First-principles data

When NaLiHfCl6 [P-31c] is calculated with r²SCAN+rVV10, the electron mass (in the ab plane) is 4.3 m_e and the electron mass (along c) is 23 m_e.